First-principles data

At the DFT (r2SCAN) level, orthorhombic MnFeHfN₃ [Pnma] shows a cell volume V of 254.6 Å³ and a number of atoms in the cell of 24.

According to DFT (PBEsol), RhO2 [Fm-3m] has a cell volume (12 atoms) of 113.8 Å³.

At the MACE-MPA-0 (machine-learned potential) level, monoclinic Mn₂HgSeTe₂ [Cm] (remark: not the ground state) shows a unit cell volume of 382.3 Å³ and a number of atoms in the cell of 12.

According to vdW-DF-cx, tetragonal CdSnN₂ [I-42d] has a unit cell volume (16 atoms) of 251.2 Å³.

According to DFT (PBE), orthorhombic ZrTiSi₂ [Pmn2₁] has a cell volume V of 130.8 Å³, a number of atoms in the cell of 8 and a volume per atom of 16.35 Å³.

At the DFT (PBEsol) level, tetragonal Pd₃In₄ [I4/mmm] shows a unit-cell volume of 257.9 Å³ and a number of formula units Z of 2.

At the DFT (r2SCAN) level, rhombohedral FeVO₃ [R3c] shows a unit cell volume (hexagonal axes) of 298.5 Å³ and a number of formula units Z of 6.

At the RPBE level, rhombohedral RuMo [R-3m] shows a conventional cell volume (hexagonal axes) of 90.44 Å³, a number of atoms in the cell of 6 and a volume per atom of 15.07 Å³.

According to DFT (PBEsol), tetragonal LuPb₂NbO₆ [P4/mmm] has a cell volume of 141.1 Å³, a number of formula units Z of 1 and a volume per atom of 14.11 Å³.

According to MACE-MPA-0 (machine-learned potential), Ir4Cu [I4/m] has a unit-cell volume (Z = 2) of 139.4 Å³.

At the r²SCAN+rVV10 level, monoclinic Ge₂SSe₃ [C2/m] shows a conventional cell volume of 535.5 Å³ and a number of atoms in the cell of 24.

According to r²SCAN+SOC, cubic AuSnBi [F-43m] has a cell volume V (Z = 4) of 327.7 Å³.